formula & symmetry & theory & result \\
\hline
Pb$_3$Mg$_2$Se$_2$Te$_3$ & R3m & GGA-PBEsol & volume of the conventional unit cell (hexagonal axes, 30 atoms) 848.2 Å³ \\
NaGaSnS4 & I-4 & GGA-PBEsol & unit-cell volume (14 atoms) 356.6 Å³ \\
MgMnAl & Pmmm & GGA-PBEsol & unit cell volume (Z = 1) 54.40 Å³ \\
TaNb$_3$Ru & Cm & GGA-PBEsol & unit cell volume (Z = 2) 165.6 Å³; volume per atom 16.56 Å³ \\